DFT results

crystal & symmetry & method & result \\
\hline
Cs3CoBr5 & I4/mcm, no. 140 & r2SCAN+U+rVV10 & volume of the conventional unit cell 1358 Å³; number of formula units Z 4; volume per atom 37.71 Å³ \\
La4Si2O & I4/mmm, no. 139 & MACE-MPA-0 (machine-learned potential) & volume of the conventional unit cell (Z = 2) 371.1 Å³ \\